DFT results

vdW-DF-cx run on AgAuBr5 (space group C2/m), -1.6% equibiaxial strain in (100) finished: DOS near EF (about ±0.2 eV) = 0.398 states/eV per atom
LDA (VWN) run on CoAl7 (space group Fm-3m), on the lattice of CoPd7 finished: DOS near EF (about ±0.2 eV) = 0.509 states/eV per atom, maximum spin magnetic moment on a single atom = 0.000 Bohr magnetons